DFT results

[r2SCAN] ScMg6AlB4 in P-6m2: integrated solar absorptance A_sol of an optically flat surface = 20 %, quasi-static Q_LSPR (−ε_1/ε_2) at 532 nm = 1.31, power reflection coefficient at 532 nm = 78 %, light transmittance τ_v of a layer of thickness 10 nm under daylight illumination = 23 %
[r2SCAN] rhombohedral ZnCu3Sr3 in R3m: integrated solar absorptance A_sol of an optically flat surface = 32 %, quasi-static Q_LSPR (−ε_1/ε_2) at 555 nm = 1.22, power reflection coefficient at 555 nm = 62 %, light transmittance τ_v of a layer of thickness 10 nm under daylight illumination = 52 %, polarization-dependent reflectance difference (555 nm) = 35 points, plasma frequency anisotropy ω_p,mid/ω_p,max along the principal axes = 1
[r2SCAN+rVV10] rhombohedral Sn5Au2Cu2 in R3m: integrated solar absorptance A_sol of an optically flat surface = 18 %, quasi-static Q_LSPR (−ε_1/ε_2) at 633 nm = 0.96, power reflection coefficient at 633 nm = 78 %, light transmittance τ_v of a layer of thickness 10 nm under daylight illumination = 14 %, polarization-dependent reflectance difference (633 nm) = 4 points, mean interband contribution to Im ε between 800 and 2500 nm = 51.0
[r2SCAN] Hf2CN in R-3m: integrated solar absorptance A_sol of an optically flat surface = 37 %, quasi-static Q_LSPR (−ε_1/ε_2) at 800 nm = 3.75, power reflection coefficient at 800 nm = 87 %, light transmittance τ_v of a layer of thickness 10 nm under daylight illumination = 70 %, polarization-dependent reflectance difference (800 nm) = 9 points, plasma frequency anisotropy ω_p,mid/ω_p,max along the principal axes = 1
[r2SCAN] BaAgO2 in P42/mmc: integrated solar absorptance A_sol of an optically flat surface = 70 %, quasi-static Q_LSPR (−ε_1/ε_2) at 633 nm = 0.00, power reflection coefficient at 633 nm = 24 %, light transmittance τ_v of a layer of thickness 10 nm under daylight illumination = 66 %, polarization-dependent reflectance difference (633 nm) = 28 points, mean interband contribution to Im ε between 800 and 2500 nm = 4.1
[r2SCAN+rVV10] tetragonal InCaSrN in P4/nmm: integrated solar absorptance A_sol of an optically flat surface = 47 %, quasi-static Q_LSPR (−ε_1/ε_2) at 1064 nm = 0.00, power reflection coefficient at 1064 nm = 53 %, light transmittance τ_v of a layer of thickness 10 nm under daylight illumination = 24 %, polarization-dependent reflectance difference (1064 nm) = 18 points, plasma frequency anisotropy ω_p,mid/ω_p,max along the principal axes = 1
[r2SCAN] rhombohedral InCd2Li2 in R-3m: integrated solar absorptance A_sol of an optically flat surface = 24 %, quasi-static Q_LSPR (−ε_1/ε_2) at 300 nm = 2.18, power reflection coefficient at 300 nm = 77 %, light transmittance τ_v of a layer of thickness 10 nm under daylight illumination = 21 %, polarization-dependent reflectance difference (300 nm) = 12 points, plasma frequency anisotropy ω_p,mid/ω_p,max along the principal axes = 0.84
[r2SCAN] rhombohedral Li3Ge in R-3m: integrated solar absorptance A_sol of an optically flat surface = 54 %, quasi-static Q_LSPR (−ε_1/ε_2) at 633 nm = 0.00, power reflection coefficient at 633 nm = 43 %, light transmittance τ_v of a layer of thickness 10 nm under daylight illumination = 39 %, polarization-dependent reflectance difference (633 nm) = 10 points, plasma frequency anisotropy ω_p,mid/ω_p,max along the principal axes = 1
[r2SCAN] orthorhombic BiAu2P2 in Cmcm: integrated solar absorptance A_sol of an optically flat surface = 41 %, quasi-static Q_LSPR (−ε_1/ε_2) at 633 nm = 0.20, power reflection coefficient at 633 nm = 54 %, light transmittance τ_v of a layer of thickness 10 nm under daylight illumination = 29 %, polarization-dependent reflectance difference (633 nm) = 9 points, a* − b* = -8
[r2SCAN] hexagonal GaZn3Mg2 in P6_3/mmc: integrated solar absorptance A_sol of an optically flat surface = 21 %, quasi-static Q_LSPR (−ε_1/ε_2) at 300 nm = 2.70, power reflection coefficient at 300 nm = 83 %, light transmittance τ_v of a layer of thickness 10 nm under daylight illumination = 10 %, polarization-dependent reflectance difference (300 nm) = 3 points
[r2SCAN] tetragonal SnGa3Ba in I4mm: integrated solar absorptance A_sol of an optically flat surface = 38 %, quasi-static Q_LSPR (−ε_1/ε_2) at 250 nm = 1.12, power reflection coefficient at 250 nm = 63 %, light transmittance τ_v of a layer of thickness 10 nm under daylight illumination = 16 %, polarization-dependent reflectance difference (250 nm) = 1 points, plasma frequency anisotropy ω_p,mid/ω_p,max along the principal axes = 1
[r2SCAN] SrIn2Sn2 in C2/m: integrated solar absorptance A_sol of an optically flat surface = 32 %, quasi-static Q_LSPR (−ε_1/ε_2) at 532 nm = 0.49, power reflection coefficient at 532 nm = 66 %, light transmittance τ_v of a layer of thickness 10 nm under daylight illumination = 17 %
[r2SCAN] monoclinic Zr3ScS6 in C2/m: integrated solar absorptance A_sol of an optically flat surface = 59 %, light transmittance τ_v of a layer of thickness 200 nm under daylight illumination = 2 %
[r2SCAN] tetragonal Zn2BaSi2 in I4/mmm: integrated solar absorptance A_sol of an optically flat surface = 49 %, quasi-static Q_LSPR (−ε_1/ε_2) at 633 nm = 0.00, power reflection coefficient at 633 nm = 50 %, light transmittance τ_v of a layer of thickness 10 nm under daylight illumination = 20 %, polarization-dependent reflectance difference (633 nm) = 6 points, plasma frequency anisotropy ω_p,mid/ω_p,max along the principal axes = 1
[r2SCAN+rVV10] SrAu4Zn in P-6m2: integrated solar absorptance A_sol of an optically flat surface = 26 %, quasi-static Q_LSPR (−ε_1/ε_2) at 633 nm = 1.97, power reflection coefficient at 633 nm = 78 %, light transmittance τ_v of a layer of thickness 10 nm under daylight illumination = 54 %, polarization-dependent reflectance difference (633 nm) = 22 points
[r2SCAN] cubic InLiSb in F-43m: integrated solar absorptance A_sol of an optically flat surface = 32 %, quasi-static Q_LSPR (−ε_1/ε_2) at 300 nm = 1.44, power reflection coefficient at 300 nm = 66 %, light transmittance τ_v of a layer of thickness 10 nm under daylight illumination = 17 %